Calculated properties

Ag1 Cu1 In2 Se4 in I-4, No. 82
functional: r²SCAN + spin-orbit coupling
remark: The undoped crystal's own electrons and holes change the coefficient by 10 μV/K or more up to 10¹⁸ per cm³ at 300 K, up to 10¹⁹ at 600 K and up to 10²⁰ at 900 K, and the second set's often at heavier doping and lower temperature too. Those values, of which some even have their sign reversed, hang on the gap, and on giving electrons and holes the same relaxation time. r2SCAN usually makes a gap too narrow. HSE06 gives these bands a gap of 0.77 eV
σa/τ (undoped, 300 K): 0.12 ×10¹⁸ per Ω m s
σa/τ (undoped, 600 K): 0.79 ×10¹⁸ per Ω m s
σa/τ (undoped, 900 K): 1.9 ×10¹⁸ per Ω m s
undoped electrical conductivity over relaxation time along the c axis at 300 K: 0.13 ×10¹⁸ per Ω m s
undoped electrical conductivity over relaxation time along the c axis at 600 K: 0.82 ×10¹⁸ per Ω m s
undoped electrical conductivity over relaxation time along the c axis at 900 K: 2.0 ×10¹⁸ per Ω m s

Ag2AuPS4 in Fmm2
functional: r²SCAN + spin-orbit coupling
σa/τ (undoped, 900 K): 0.0032 ×10¹⁸ per Ω m s
intrinsic σ/τ along b at 900 K: 0.00067 ×10¹⁸ per Ω m s
undoped electrical conductivity over relaxation time along the c axis at 900 K: 0.00081 ×10¹⁸ per Ω m s